Simulation summary

r²SCAN gives tetragonal Ca1 Co4 Ge4 La1 (space group #123) a volume of 16.8 Å³/atom.

r2SCAN+rVV10 gives K7NbAs4 (space group Pmn21) a distance to the next valence band of 0.00 eV.

r²SCAN gives orthorhombic Ru2 Sc8 Sn1 (space group #44) a states at the Fermi level of 0.53 per eV per atom.

r²SCAN predicts that tetragonal Al2 Be1 Ge1 N4 (space group #82) has a calculated band gap of 3.85 eV.

r²SCAN gives hexagonal C1 Sc2 Zn1 (space group #194) a mean Bader basin volume (Sc) of 11.1 Å³, a mean Bader basin volume (Zn) of 27.8 Å³ and a mean Bader basin volume (C) of 17.9 Å³.

r²SCAN gives tetragonal Ga1 S4 Y5 (space group #87) a plasma energy in r2SCAN of 3.84 eV, a resistivity at 300 K of a square wire 8 nm wide in r2SCAN of 38.6 μΩ cm, a phonon-limited resistivity at 77 K by Ziman's formula in r2SCAN of 3.54 μΩ cm, a Drude lifetime of the electrons at 300 K in r2SCAN of 12.6 fs, a rise of the phonon-limited resistivity with temperature at 300 K of 0.372 % per K and a ratio of the highest to the lowest resistivity by direction in r2SCAN of 1.27.

r2SCAN+rVV10 gives amorphous germanium-silicon-selenium (44 at.% Ge, 22 at.% Si and 34 at.% Se) (remark: a learned potential made the glass) a harmonic heat capacity (500 K) of 0.371 J/(g K) and a harmonic heat capacity (600 K) of 0.375 J/(g K).

r2SCAN+rVV10 shifted to the HSE06 gap gives monoclinic Br8 Ga2 K1 Pa1 (space group #10) a calculated onset above band gap of 0.22 eV, an onset of direct absorption at 10 per μm of 2.06 eV, a direct absorption at 589 nm of 12 per μm and an efficiency of an ideal solar cell 0.5 μm thick by direct absorption of 21.4 %.

r²SCAN predicts that TiGe2 on 4H-SiC(0001) has an interface energy of 1.47 J/m².

r2SCAN with HSE06's shift predicts that amorphous Si₂₁.₉Nb₈.₇La₁.₆O₆₇.₈ (remark: a learned potential made the glass) has a calculated Tauc gap of 4.924 eV and a refractive index at 633 nm of 1.646.

r²SCAN gives Zr4AsN2S (space group P-6m2) an interband ε2 (0.5 eV) of 27, an interband ε2 (0.75 eV) of 20, an interband ε2 (1 eV) of 25, an interband ε2 (1.25 eV) of 24, an interband ε2 (1.5 eV) of 27 and an interband ε2 (2 eV) of 18.

HSE06 + spin-orbit coupling gives GaSb/In0.5Al0.5As0.625Sb0.375 on GaSb(001) an electron barrier from the first layer into the second of -0.137 eV, a hole barrier from the first layer into the second of 0.502 eV, a calculated first layer's gap of 0.589 eV and a calculated second layer's gap of 0.954 eV.

r²SCAN gives cubic magnesium hexafluorozirconate (remark: without LO-TO splitting) a highest zone-center phonon of 657 cm-1.

N12 gives tetragonal Ba2 Ir1 N1 Zn1 (space group #123) (+1% uniaxial strain along [110]) a lowest optical phonon at the zone centre (negative if imaginary) of -42.02 cm⁻¹.

r²SCAN predicts that LiBeP (space group P4/nmm) has a mean Bader charge (Li) of 0.88 e, a mean Bader charge (Be) of 1.61 e and a mean Bader charge (P) of -2.49 e.

r2SCAN+rVV10 predicts that Ba2Au2BiAs (space group P-6m2) has an absorption of a small sphere in water (400 to 700 nm) of 14 μm²/μm³ and an absorption of a small sphere in water (700 to 1350 nm) of 2.6 μm²/μm³.

PBEsol+DMFT at 600 K predicts that hexagonal Ba1 Cr1 O6 Ru1 Sr1 (space group #186) (double counting: following, kelvin: 600) has a magnetic ions' share of the states at the poorer edge of the gap by DMFT, taken as 0 if there is no gap or a wide band sets it of 45 %.

r²SCAN gives tetragonal Au1 Cu3 Sc2 (space group #99) a mean Bader charge (Sc) of 1.57 e, a mean Bader charge (Cu) of -0.64 e and a mean Bader charge (Au) of -1.22 e.

r²SCAN predicts that Zr6Si (space group P21/m) has a volume of 21.9 Å³/atom.

r²SCAN gives monoclinic K2 O4 Pd1 Rb2 (space group #12) a magnetic moment of 0.00 μB/atom.

r2SCAN+rVV10 predicts that tetragonal Bi2 P1 Sr2 Y2 (space group #139) has a field gradient Vzz (Bi) of -17.3 ×10²¹ V/m², a field gradient's asymmetry (Bi) of 0.00, a quadrupole coupling size (Bi) of 176 MHz, a highest NQR line (Bi) of 29.4 MHz, a field gradient Vzz (P) of 3.58 ×10²¹ V/m² and a field gradient's asymmetry (P) of 0.00.

r²SCAN predicts that orthorhombic Ga1 Nb1 (space group #63) has a states at the Fermi level of 0.24 per eV per atom.

LDA predicts that hafnium substituting for titanium (14-fold site) in hexagonal B1 Sb2 Ti6 (space group #189) (1 in 18) has a density of states within about 0.4 eV of the Fermi level of 0.704 states/eV per atom.

r²SCAN predicts that the (001) surface of orthorhombic La2 O4 Sr1 (space group #62) has a surface energy of 0.68 J/m2.